1. Ag1 Ba1 Bi1 (P6_3/mmc): PBEsol unit-cell volume 191.8 Å³, number of atoms in the cell 6, volume per atom 31.97 Å³
2. Cs2Hg3Ge2S8 (P-1): PET-OMAD-S (machine-learned potential) volume of the unit cell (Z = 1) 417.2 Å³
3. YMnO3 (P63cm): r2SCAN+U cell volume 373.5 Å³, number of formula units Z 6
4. cadmium telluride: AM05 unit cell volume 277.3 Å³, number of formula units Z 4
5. Mo1 S1 Se1 (P6_3mc): optB88-vdW unit cell volume (6 atoms) 118.3 Å³
6. B1 C3 Fe4 Y4 (I4mm): PBEsol unit cell volume 351.3 Å³, number of formula units Z 2, volume per atom 14.64 Å³
7. Ba3InN (Pm-3m): r2SCAN+rVV10 unit-cell volume (5 atoms) 171.9 Å³
8. Mn12 Tm1 (I-4m2): r2SCAN unit cell volume 408.7 Å³, number of formula units Z 2